1. BaLa2O4 (Fd-3m, #227), Zr-on-La substitution, under the most favorable growth conditions for the defect: r²SCAN with HSE06 band edges (remark: further charges may be stable) defect formation energy E^f for a mid-gap Fermi level -0.38 eV
2. K3BAs2 (C2/c), Be on B's site, in the growth that favours it most: r²SCAN+rVV10 with HSE06 band edges (remark: further charges may be stable) defect formation energy E^f for a mid-gap Fermi level 0.71 eV
3. Bi10O12(SeO4)3 (C2, #5), Bi vacancy, equilibrated with the material's decomposition phases, lattice site 4c (0.24, 0.5, 0.82): r²SCAN with HSE06 band edges defect formation energy E^f for a mid-gap Fermi level 1.09 eV
4. cubic diamond (C), Na on a lattice site, under the most favorable growth conditions for the defect: r²SCAN with HSE06 band edges defect formation energy E^f for a mid-gap Fermi level 13.04 eV
5. Ta2Pd3Se8 (Pbam), Mo on Ta's site, in the growth that favours it most: r²SCAN with HSE06 band edges (remark: further charges may be stable) defect formation energy E^f for a mid-gap Fermi level 0.45 eV
6. BaGa2As2 (P21/c, #14), Te-on-As substitution, Wyckoff 4e, fractional coordinates (0.24, 0.68, 0.05), defect formation energy minimized over allowed chemical potentials: r²SCAN+rVV10 with HSE06 band edges (remark: further charges may be stable) defect formation energy E^f for a mid-gap Fermi level 1.47 eV
7. Ag2Ga2Se3S (C2), Ga on Ag's site, in the growth that favours it most: r²SCAN with HSE06 band edges (remark: further charges may be stable) defect formation energy E^f for a mid-gap Fermi level 0.86 eV
8. spinel CdSc2Se4, interstitial H, under the most favorable growth conditions for the defect: r²SCAN+rVV10 with HSE06 band edges (remark: further charges may be stable) defect formation energy E^f for a mid-gap Fermi level 1.42 eV
9. černýite (Cu2CdSnS4), Al-on-Sn substitution, under the most favorable growth conditions for the defect: r²SCAN with HSE06 band edges defect formation energy E^f for a mid-gap Fermi level 0.41 eV
10. BiScS3 (P21/m), Sc vacancy, in the growth that favours it most: r²SCAN+rVV10 with HSE06 band edges (remark: further charges may be stable) defect formation energy E^f for a mid-gap Fermi level 1.06 eV
11. CuGaTeS (Cc), S on Te's site, in the growth that favours it most: r²SCAN with HSE06 band edges defect formation energy E^f for a mid-gap Fermi level 0.20 eV
12. BaAl2Te4 (P4/nbm, #125), interstitial H, under the most favorable growth conditions for the defect: r²SCAN+rVV10 with HSE06 band edges defect formation energy E^f for a mid-gap Fermi level 1.97 eV
13. ZnSnSb2 (I-42d, #122), Sn self-interstitial, under the most favorable growth conditions for the defect: r²SCAN+rVV10 with HSE06 band edges (remark: further charges may be stable) defect formation energy E^f for a mid-gap Fermi level 2.42 eV
14. HgBeS2 (I-42d, #122), Hg vacancy, under the most favorable growth conditions for the defect: r²SCAN with HSE06 band edges (remark: further charges may be stable) defect formation energy E^f for a mid-gap Fermi level 1.03 eV
15. Sr2MgWO6 (I4/m, #87), Li-on-Sr substitution, under the most favorable growth conditions for the defect: r²SCAN with HSE06 band edges defect formation energy E^f for a mid-gap Fermi level 0.99 eV
16. Ru3Al2Si3 (P-1, #2), Al on the Ru site, 2i site, fractional coordinates 0.37, 0.03, 0.23, growth regime where this defect forms most readily: r²SCAN with HSE06 band edges (remark: further charges may be stable) defect formation energy E^f for a mid-gap Fermi level 2.23 eV
17. NaVO2F2 (P21), Na vacancy, in the growth that favours it most: r²SCAN with HSE06 band edges defect formation energy E^f for a mid-gap Fermi level 1.53 eV
18. beta-GaS, N-on-S substitution, under the most favorable growth conditions for the defect: r²SCAN+rVV10 with HSE06 band edges defect formation energy E^f for a mid-gap Fermi level 1.47 eV
19. Ag2Al2Te3S (C2, #5), S vacancy, under the most favorable growth conditions for the defect: r²SCAN+rVV10 with HSE06 band edges defect formation energy E^f for a mid-gap Fermi level 1.51 eV
20. massicot (PbO), Cl-on-O substitution, under the most favorable growth conditions for the defect: r²SCAN+rVV10 with HSE06 band edges (remark: further charges may be stable) defect formation energy E^f for a mid-gap Fermi level 1.03 eV
21. SrCa8As6 (R-3, #148), Se-on-As substitution, under the most favorable growth conditions for the defect: r²SCAN+rVV10 with HSE06 band edges (remark: further charges may be stable) defect formation energy E^f for a mid-gap Fermi level 0.27 eV
22. K2Zn(H2P2O7)2·2H2O (P-1, #2), F-on-O substitution, 2i site, fractional coordinates 0.05, 0.21, 0.77, growth regime where this defect forms most readily: r²SCAN with HSE06 band edges defect formation energy E^f for a mid-gap Fermi level 1.10 eV
23. InSiS3 (C2/m, #12), Br-on-S substitution, 4i site, fractional coordinates 0.43, 0, 0.74, growth regime where this defect forms most readily: r²SCAN+rVV10 with HSE06 band edges (remark: further charges may be stable) defect formation energy E^f for a mid-gap Fermi level 0.64 eV
24. InTe (R-3m, #166), I-on-Te substitution, under the most favorable growth conditions for the defect: r²SCAN+rVV10 with HSE06 band edges (remark: further charges may be stable) defect formation energy E^f for a mid-gap Fermi level 0.87 eV
25. anatase TiO2 (I41/amd, #141), interstitial H, under the most favorable growth conditions for the defect: r²SCAN with HSE06 band edges defect formation energy E^f for a mid-gap Fermi level -0.47 eV
26. α-TiNI (Pmmn, #59), Te-on-I substitution, host decomposition products as atomic reservoirs: r²SCAN+rVV10 with HSE06 band edges (remark: further charges may be stable) defect formation energy E^f for a mid-gap Fermi level 1.55 eV
27. Heusler Fe2TiSi, Sb-on-Si substitution, under the most favorable growth conditions for the defect: r²SCAN with HSE06 band edges defect formation energy E^f for a mid-gap Fermi level 1.61 eV
28. Ag25Bi3O18 (P-3), F on O's site, site 6g at 0.16 0.46 0.06, in equilibrium with the phases into which the crystal would decompose: r²SCAN with HSE06 band edges (remark: further charges may be stable) defect formation energy E^f for a mid-gap Fermi level 0.26 eV
29. CdInSbTe (R3m, #160), Cd vacancy, under the most favorable growth conditions for the defect: r²SCAN+rVV10 with HSE06 band edges (remark: further charges may be stable) defect formation energy E^f for a mid-gap Fermi level 1.30 eV
30. Ga4SbAs3 (P-43m, #215), As on the Sb site, under the most favorable growth conditions for the defect: r²SCAN+rVV10 with HSE06 band edges (remark: Its formation energy is below zero at every Fermi level, so either the crystal takes up this defect in bulk, or a competing phase that would limit it isn't listed) defect formation energy E^f for a mid-gap Fermi level -0.19 eV
31. Mg3ZnO4 (P-43m, #215), N-on-O substitution, under the most favorable growth conditions for the defect: r²SCAN with HSE06 band edges defect formation energy E^f for a mid-gap Fermi level 3.29 eV
32. BaMgTe2 (Pnma, #62), Ba vacancy, under the most favorable growth conditions for the defect: r²SCAN+rVV10 with HSE06 band edges (remark: further charges may be stable) defect formation energy E^f for a mid-gap Fermi level 0.34 eV